CaY2ZrO6 [R3], O vacancy, site 9b at 0.06 0.67 0.27
functional: r2SCAN with HSE06 band edges
remark: further charges may be stable
number of unpaired electrons in the +2 charge state: 0.00
number of unpaired electrons in the +1 charge state: 1
number of unpaired electrons in the 0 charge state: 0.00
number of unpaired electrons in the -1 charge state: 1

chalcopyrite InGaP2 [I-42d], P on Ga's site
functional: r2SCAN with HSE06 band edges
number of unpaired electrons in the +2 charge state: 0.00
number of unpaired electrons in the +1 charge state: 1
number of unpaired electrons in the 0 charge state: 0.00
number of unpaired electrons in the -1 charge state: 1

MgZn2(AsO4)2 [P21/c], Al dopant on a Mg site (Al(Mg))
functional: r2SCAN with HSE06 band edges
remark: further charges may be stable
number of unpaired electrons in the +1 charge state: 0.00
number of unpaired electrons in the 0 charge state: 1

BaZn3Sn4O12 [Im-3], Al on Sn's site
functional: r2SCAN with HSE06 band edges
number of unpaired electrons in the +3 charge state: 0.00
number of unpaired electrons in the +2 charge state: 1
number of unpaired electrons in the +1 charge state: 0.00
number of unpaired electrons in the 0 charge state: 1
number of unpaired electrons in the -1 charge state: 0.00

orthorhombic CaZrO3 [Pnma], Al on Zr's site
functional: r2SCAN with HSE06 band edges
remark: further charges may be stable
number of unpaired electrons in the +3 charge state: 0.00
number of unpaired electrons in the 0 charge state: 1
number of unpaired electrons in the -1 charge state: 0.00

La(CN2)F [Cmcm], vacant La site (Va(La))
functional: r2SCAN with HSE06 band edges
remark: further charges may be stable
number of unpaired electrons in the +1 charge state: 0.00
number of unpaired electrons in the -1 charge state: 0.00
number of unpaired electrons in the -2 charge state: 1
number of unpaired electrons in the -3 charge state: 0.00

Ca3BN3 [P4/mmm], Fe dopant on a Ca site (Fe(Ca)), site 1a at 0 0 0
functional: r2SCAN with HSE06 band edges
number of unpaired electrons in the +1 charge state: 3
number of unpaired electrons in the 0 charge state: 4

BaMgTe2O7 [Ama2], vacant Te site (Va(Te)), site 4b at 0.25 0.43 0.26
functional: r2SCAN with HSE06 band edges
remark: further charges may be stable
number of unpaired electrons in the +3 charge state: 1
number of unpaired electrons in the +2 charge state: 2
number of unpaired electrons in the +1 charge state: 1
number of unpaired electrons in the 0 charge state: 0.00